Calculated properties

CaCu5V2O12 (Pn-3) by r²SCAN -> unit cell volume (Z = 2) 384.0 Å³
AlSn (P6$_{3}$/mmc) by WC -> unit cell volume (4 atoms) 94.47 Å³
Mg4NiCu2 (R-3m) by r²SCAN -> unit cell volume (hexagonal axes) 348.0 Å³, number of atoms in the cell 21, volume per atom 16.57 Å³
LiTlHg$_{2}$S$_{4}$ (I-42m) by r2SCAN+rVV10 -> unit cell volume (Z = 2) 390.9 Å³